First-principles data

tetragonal CuPt6Y in P4/mmm, No. 123; r²SCAN; reflectance (450 nm): 61 %; reflectance (550 nm): 58 %; reflectance (633 nm): 58 %; reflectance (650 nm): 58 %
Y12SnSi4S28 in P1; r²SCAN; gap slope with pressure: -3.4 meV/GPa; calculated gap slope with log volume: 0.24 eV; hydrostatic bulk modulus: 68.4 GPa
orthorhombic Pa2Y2Se7 in Imm2, No. 44; r2SCAN shifted to the HSE06 gap; refractive index at long wavelengths: 4.17; electronic permittivity: 17.4; refractive index at 589 nm: 3.43; birefringence at long wavelengths: 1.693; birefringence at 589 nm: 0.464; onset of direct absorption at 1 per μm: 0.48 eV
edgarbaileyite (Hg6Si2O7), Cl-for-O substitution, 8j site at (0.19, 0.18, 0.26), in equilibrium with the host's decomposition products; r2SCAN with HSE06 band edges; formation energy with Fermi level at valence band top (charge +1): 1.20 eV; formation energy with Fermi level at valence band top (charge 0): 3.10 eV; formation energy with Fermi level at valence band top (charge -1): 4.78 eV
vertical In2Se3-tet/PtSeTe heterostructure of monolayers; r2SCAN+rVV10 with HSE06 band edges (remark: this method failed a lab check: barrier for holes); hole barrier from the lower sheet into the upper: 0.639 eV
monoclinic C13H8F2N4S in C2/c, No. 15; r2SCAN+rVV10; field gradient Vzz (S): 22.9 ×10²¹ V/m²; field gradient's asymmetry (S): 0.39; quadrupole coupling size (S): 38.3 MHz; highest NQR line (S): 19.7 MHz; field gradient Vzz (F): 27.6 ×10²¹ V/m²; field gradient's asymmetry (F): 0.19
cubic titanium disulphide; r²SCAN; states at the Fermi level per eV per atom of its element (Ti 3d): 0.037; states at the Fermi level per eV per atom of its element (S 3p): 0.019
tetragonal Sr2SbAs2 in P4/mbm, No. 127; r2SCAN+rVV10; nearest neighbours (Sb–As): 3.01 Å; nearest neighbours (Sr–As): 3.05 Å
rhombohedral Sr6ScAlB6O18 in R-3, No. 148; r²SCAN; mean on site force constant (Sr): 123 N/m; mean on site force constant (Sc): 243 N/m; mean on site force constant (Al): 306 N/m; mean on site force constant (B): 620 N/m; mean on site force constant (O): 311 N/m
In2Si2O7 in C2/m, N on O's site, site 8j at 0.23 0.16 0.22; r2SCAN with HSE06 band edges (remark: further charges may be stable); transition level below conduction band (+3/+2): 3.77 eV; transition level above valence band (+2/0): 1.25 eV; transition level below conduction band (+2/0): 3.47 eV; transition level above valence band (0/-1): 2.91 eV; transition level below conduction band (0/-1): 1.80 eV
monoclinic PtBaP6 in C2/m, No. 12; r²SCAN (remark: doubtful); electron effective mass: 0.46 electron masses
monoclinic diselenium pentoxide in P2_1/c, No. 14, neutral O monovacancy, Wyckoff position 4e at (0.21, 0.15, 0.04), O-rich limit; r2SCAN+rVV10; unrelaxed formation energy: 0.57 eV; change of net moment: 0.0 μB
tetragonal AlAgGeS4 in I-4, No. 82, uniaxial strain ∥ [001]: -2%; r²SCAN (remark: doubtful); electron effective mass: 1.69 electron masses
CoMn2SiO4 in Cm; r2SCAN+U; elastic constant (C44): 23.7 GPa; elastic constant (C55): 48.1 GPa; elastic constant (C66): 43.4 GPa; elastic constant (C15): -5.5 GPa; elastic constant (C25): -2.9 GPa; elastic constant (C35): 5.5 GPa
tetragonal Sr3GeO5 in P4/ncc, No. 130; r²SCAN; vibrational free energy (50 K): 54 meV/atom; vibrational free energy (100 K): 52 meV/atom; vibrational free energy (200 K): 38 meV/atom; vibrational free energy (298 K): 17 meV/atom; vibrational free energy (600 K): -89 meV/atom; vibrational free energy (1000 K): -286 meV/atom
CaLaCrWO6 in Pc; r2SCAN+U; site moments (Cr): 2.33 μB; site moments (W): -0.86 μB